DFT results

Compound, Symmetry, System, Theory, Remark, Result
BiSbTe3, #10, "Bi vacancy migration, ion charge: 3, path: the easiest", r²SCAN+rVV10 on a learned potential's paths, -, migration barrier 1.47 eV
Bi2OS2, #129, "O vacancy migration, ion charge: -2, path: the easiest", HSE06 on a learned potential's paths, -, migration barrier 0.46 eV
CaF2, #225, "diffusion of interstitial S, fluorite-type, charge state -2", DFT (r2SCAN), "r2SCAN's barrier changed by -0.87 eV from the smaller supercell to the larger, so it may not be converged in the cell's size; In r2SCAN a form with the displaced host atom further from the guest, or the host further rearranged, lies up to 0.8 eV below the lowest compact form; The lowest form's or the saddle's largest moves, in the smaller cell and then in HSE06, add up to over 0.8 Å, so HSE06's value is less sure", migration barrier in the (1 1 1) plane 0.04 eV; upper bound to the energy barrier for migration in three dimensions 0.10 eV
GaP, -, "diffusion of interstitial Ta, zinc-blende, charge state +2, unpaired electrons: 3", hybrid DFT (HSE06), "If the spin changes on the way, to 1 unpaired electrons, the barrier in r2SCAN could be as low as 1.89 eV; If the spin changes on the way, to 1 unpaired electrons, the barrier in HSE06 could be as low as 2.06 eV", three-dimensional diffusion barrier 2.25 eV